Calculated properties

Crystal	Symmetry	Method	Remark	Result
BiSbIBr	C2/m	r2SCAN+rVV10	-	total magnetic moment 0.00 μB/formula unit
HfRu2Se6	Pnnm	r2SCAN+rVV10	-	total spin moment 0.00 μB/formula unit
ErAgOS	I-4m2	HSE06	another spin order may be lower	magnetic moment 2.93 μB per formula unit
CrZrTiO6	P42nm	r2SCAN+U	-	net magnetisation 2.00 μB per formula unit
rhombohedral KScSeTe	R3m	r2SCAN+rVV10	-	magnetic moment per formula unit 0.00 μB
BaBi2Mn2O8	R-3	PBE+U	-	net moment 0.00 μB/formula unit
Al2H3F3	R32	r2SCAN	-	net magnetic moment 0.00 μB per formula unit
trigonal MoO3	P31m	PBEsol	-	net moment 0.00 μB/formula unit